Calculated properties

triclinic C₁₈H₁₆CdN₁₄O₂ (P1̄, triclinic) | r²SCAN+rVV10 | principal EFG component V_zz at the Cd site: 6.22 ×10²¹ V/m² | EFG asymmetry parameter η at the Cd site: 0.41 | principal EFG component V_zz at the O site: -12.5 ×10²¹ V/m² | EFG asymmetry parameter η at the O site: 0.76 | magnitude of the O quadrupole coupling constant: 7.76 MHz | highest NQR transition frequency for O: 2.13 MHz
orthorhombic BaCaGaGe (Amm2, orthorhombic) | r2SCAN meta-GGA | principal EFG component V_zz at the Ba site: 3.80 ×10²¹ V/m² | EFG asymmetry parameter η at the Ba site: 0.90 | magnitude of the Ba quadrupole coupling constant: 21.7 MHz | highest NQR transition frequency for Ba: 12.2 MHz | principal EFG component V_zz at the Ca site: 1.97 ×10²¹ V/m² | EFG asymmetry parameter η at the Ca site: 0.59
tetragonal Zr₂VNi₉ (P4/mmm, tetragonal) | r2SCAN meta-GGA | principal EFG component V_zz at the Zr site: 0.01 ×10²¹ V/m² | principal EFG component V_zz at the V site: -1.74 ×10²¹ V/m² | EFG asymmetry parameter η at the V site: 0.00 | magnitude of the V quadrupole coupling constant: 2.19 MHz | highest NQR transition frequency for V: 0.468 MHz
orthorhombic TlCuHfTe₂Se (Cmcm, orthorhombic) | r²SCAN+rVV10 | principal EFG component V_zz at the Tl site: -6.09 ×10²¹ V/m² | EFG asymmetry parameter η at the Tl site: 0.33 | principal EFG component V_zz at the Cu site: 1.93 ×10²¹ V/m² | EFG asymmetry parameter η at the Cu site: 0.47 | magnitude of the Cu quadrupole coupling constant: 10.3 MHz | highest NQR transition frequency for Cu: 5.33 MHz
tetragonal BaSrSi (P4/nmm, tetragonal) | r2SCAN meta-GGA | principal EFG component V_zz at the Ba site: 3.49 ×10²¹ V/m² | EFG asymmetry parameter η at the Ba site: 0.00 | magnitude of the Ba quadrupole coupling constant: 19.9 MHz | highest NQR transition frequency for Ba: 9.96 MHz | principal EFG component V_zz at the Sr site: -0.054 ×10²¹ V/m² | EFG asymmetry parameter η at the Sr site: 0.00
orthorhombic ScNi₆Cu₆ (Immm, orthorhombic) | r2SCAN meta-GGA | principal EFG component V_zz at the Sc site: 0.59 ×10²¹ V/m² | EFG asymmetry parameter η at the Sc site: 0.87 | magnitude of the Sc quadrupole coupling constant: 3.16 MHz | highest NQR transition frequency for Sc: 0.621 MHz
rhombohedral Li₈PdO₆ (R3̄, rhombohedral) | r2SCAN meta-GGA | principal EFG component V_zz at the O site: 12.2 ×10²¹ V/m² | EFG asymmetry parameter η at the O site: 0.09 | magnitude of the O quadrupole coupling constant: 7.54 MHz | highest NQR transition frequency for O: 2.26 MHz
trigonal HgTiTeO₆ (P3̄1c, trigonal) | r2SCAN meta-GGA | principal EFG component V_zz at the Ti site: 2.51 ×10²¹ V/m² | EFG asymmetry parameter η at the Ti site: 0.00 | magnitude of the Ti quadrupole coupling constant: 15.0 MHz | highest NQR transition frequency for Ti: 3.21 MHz | principal EFG component V_zz at the Te site: 2.19 ×10²¹ V/m² | EFG asymmetry parameter η at the Te site: 0.00
tetragonal SrZn₂Sn₂ (P4/nmm, tetragonal) | r2SCAN meta-GGA | principal EFG component V_zz at the Sr site: 1.97 ×10²¹ V/m² | EFG asymmetry parameter η at the Sr site: 0.00 | magnitude of the Sr quadrupole coupling constant: 14.5 MHz | highest NQR transition frequency for Sr: 2.42 MHz
monoclinic Y₃SbO₃ (C2/m, monoclinic) | r2SCAN meta-GGA | principal EFG component V_zz at the Sb site: 3.47 ×10²¹ V/m² | EFG asymmetry parameter η at the Sb site: 0.22 | magnitude of the Sb quadrupole coupling constant: 45.5 MHz | highest NQR transition frequency for Sb: 13.5 MHz
tetragonal CaRh₂SiP (I4mm, tetragonal) | r2SCAN meta-GGA | principal EFG component V_zz at the Ca site: -1.32 ×10²¹ V/m² | EFG asymmetry parameter η at the Ca site: 0.00 | magnitude of the Ca quadrupole coupling constant: 1.30 MHz | highest NQR transition frequency for Ca: 0.279 MHz | principal EFG component V_zz at the Rh site: -2.03 ×10²¹ V/m² | EFG asymmetry parameter η at the Rh site: 0.46
tetragonal Mn₂RhPt (P4/mmm, tetragonal) | r2SCAN meta-GGA | principal EFG component V_zz at the Mn site: -1.38 ×10²¹ V/m² | magnitude of the Mn quadrupole coupling constant: 11.0 MHz | highest NQR transition frequency for Mn: 3.29 MHz | principal EFG component V_zz at the Rh site: 2.80 ×10²¹ V/m² | EFG asymmetry parameter η at the Rh site: 0.00